Calculated properties

Q: What does r2SCAN, against HSE06's band edges give for O$_{i}$ in Ca$_{4}$GeN$_{4}$ (space group No. 14)?
A: The acceptor level above the VBM is 1.24 eV and the deepest defect energy level (above the VBM or below the CBM, whichever is closer) is 1.21 eV.

Q: What does r2SCAN+rVV10 give for P-3m1 MgBe$_{2}$N$_{2}$(0001)/P3$_{1}$21 barium zincate (0001)?
A: The work per unit area to separate the interface into two free surfaces is 1.49 J/m2, the minimum interfacial distance is 1.64 angstrom and the interface dipole barrier is 0.73 eV.

Task: estimate the r2SCAN+rVV10 with HSE06 band edges result for Pnma hafnium monosilicide (210) on Pmc2$_{1}$ AlGaN$_{2}$(100) [wurtzite (11-20)] (remark: this method failed a lab check: a barrier's change between two metals on one substrate).
Answer: n-type barrier height 1.67 eV and p-type barrier height 2.71 eV

Task: estimate the an estimate of Ce³⁺'s light (r2SCAN+U ΔSCF and a learned potential's force constants) result for Ca$_{2}$Sr$_{2}$Ba$_{2}$RbH$_{5}$S$_{4}$ (space group No. 68).
Answer: estimated Stokes shift of the Ce³⁺ emission 0.38 eV and estimated FWHM of each of the two Ce³⁺ emission bands at 300 K 324 meV

Task: estimate the r²SCAN result for AlPdAg$_{2}$F$_{6}$ (space group No. 2).
Answer: energy above the hull (EAH) 60 meV per atom, cohesive energy (E$_{coh}$) 4.06 eV atom⁻¹ and ρ$_{calc}$ 6.01 g/cm^3

Task: estimate the r²SCAN result for Ba$_{4}$Sb$_{6}$O$_{19}$ (space group No. 197).
Answer: centroid of the Ba-projected phonon DOS 106 cm^-1, centroid of the Sb-projected phonon DOS 241 cm^-1 and centroid of the O-projected phonon DOS 448 cm^-1

Task: estimate the HSE result for Ga$_{4}$NP$_{2}$As (space group No. 25) (in the Ga$_{4}$NP$_{2}$Sb lattice).
Answer: lowest ω$_{opt}$(Γ) (< 0 if imaginary) 76.54 cm^-1

Task: estimate the HSE result for SnAg$_{5}$ (space group No. 189) (under biaxial strain of +2% in the (0001) plane, other dimensions fixed) (remark: doubtful).
Answer: E(ε) − E(0) 8.488 meV per atom

Task: estimate the r²SCAN result for AlNb$_{2}$TaB$_{8}$ (space group No. 191).
Answer: occupation n_2p per B atom 2.6 and band center ε_2p − E$_{F}$ of occupied B states -6.16 eV

Q: What does HSE give for Pt$_{6}$CrNb (space group No. 187)?
A: The total magnetic moment per atom is 0.41 μB per atom.

Q: What does r2SCAN+SOC give for conduction electrons in VZrO$_{4}$F (space group No. 12)?
A: The maximum PF/τ at 300 K is 6.1 ×10¹⁰ W/(m K² s), the maximum PF/τ at 600 K is 14 ×10¹⁰ W/(m K² s) and the maximum PF/τ at 900 K is 18 ×10¹⁰ W/(m K² s).

Q: What does r²SCAN give for Cu$_{3}$PdLa$_{2}$ (space group No. 69)?
A: The volume-normalized absorption cross section of a small nanosphere in water (400–700 nm) is 22 μm²/μm³ and the volume-normalized absorption cross section of a small nanosphere in water (700–1350 nm) is 4.9 μm²/μm³.

Q: What does r²SCAN give for Sn$_{2}$Au$_{2}$Mg$_{2}$Ba (space group No. 166)?
A: The imaginary part of the interband dielectric function at 3 eV is 17 and the imaginary part of the interband dielectric function at 5 eV is 4.3.

Q: What does r2SCAN+rVV10 give for F-43m aluminum antimonide (110)/F-43m boron phosphide (110)?
A: The work per unit area to separate the interface into two free surfaces is 1.34 J/m2, the minimum interfacial distance is 2.34 angstrom and the interface dipole barrier is -0.67 eV.

Task: estimate the r2SCAN+rVV10 result for Pm-3m ScPt(110) on P42/mnm TiO2(110).
Answer: minimum interfacial distance 2.12 angstrom and interface dipole barrier -1.38 eV

Task: estimate the r²SCAN result for Sc6HfZr3 (space group P21/m).
Answer: Sc–Zr nearest-neighbor distance 2.87 angstrom, Sc–Hf nearest-neighbor distance 3.03 angstrom and shortest Sc–Sc bond length 3.14 angstrom